- D011 NiAl3, (110)-oriented surface, terminated by NiAl over 2 Al: r2SCAN work function 4.25 eV